crystal; space group; method; magnetic moment [μ_B/atom]
GeNb9O9Cl20F; P1, triclinic; r²SCAN+D4; 0.00
PuAcCs2O6; Fm-3m, cubic; r²SCAN; 0.00